Computed values

## Zn2CdS3 [Cmc2_1, no. 36]
r²SCAN results
conventional cell volume: 511.9 Å³
number of atoms in the cell: 24

## WSbO5 [Pnma, no. 62]
PBEsol results
cell volume V (Z = 4): 467.7 Å³

## LaScSi [P4/nmm]
r²SCAN results
unit cell volume (6 atoms): 153.4 Å³

## VRu4Ga3 [I4/mmm, no. 139]
r²SCAN results
cell volume V: 214.2 Å³
number of formula units Z: 2

## CsKTl2Cl8 [I-4, no. 82]
r2SCAN+rVV10 results
conventional cell volume: 776.4 Å³
number of formula units Z: 2

## Sc4Ir3 [R-3m, no. 166]
PET-OMat-S (machine-learned potential) results
cell volume V (hexagonal axes, Z = 3): 396.8 Å³
volume per atom: 18.90 Å³

## V6AgAu [Pm-3]
PET-MAD-S 1.6 (machine-learned potential) results
volume of the conventional unit cell: 114.5 Å³
number of formula units Z: 1

## BaY2O4 [Fd-3m]
r²SCAN results
unit-cell volume: 986.9 Å³
number of atoms in the cell: 56

## ScHf5 [P-62m, no. 189]
PET-OMAD-S (machine-learned potential) results
volume of the unit cell: 130.9 Å³
number of atoms in the cell: 6
volume per atom: 21.81 Å³

## Sr3CdO4 [Pm-3m, no. 221]
TM results
volume of the unit cell (Z = 1): 129.9 Å³

## CdI2-type hafnium diselenide
LDA results
unit cell volume (Z = 1): 69.74 Å³

## CuH3IO6·H2O [P2_12_12_1, no. 19]
r2SCAN+rVV10 results
cell volume V (Z = 4): 509.6 Å³
volume per atom: 9.100 Å³

## Zr4AlAsN2 [P-6m2, no. 187]
PBEsol results
unit cell volume: 126.3 Å³
number of formula units Z: 1

## Cu3FeSe2S2 [Cmm2]
HSE06 results
unit cell volume: 332.7 Å³
number of formula units Z: 2

## NbWS3Te [P3m1, no. 156]
rVV10 results
volume of the unit cell: 126.3 Å³
number of atoms in the cell: 6

## C4H8N2O2Se [P-1, no. 2]
rVV10 results
cell volume V (34 atoms): 327.9 Å³
volume per atom: 9.644 Å³